Computed values

Q: What does PBE+D3(BJ) give for Na₂H₆SnO₆ [R3̄]?
A: The cell volume (hexagonal axes) is 431.2 Å³ and the number of atoms in the cell is 45.

Task: estimate the LDA result for MgZr₃ [P6̄m2].
Answer: conventional cell volume 86.50 Å³ and number of atoms in the cell 4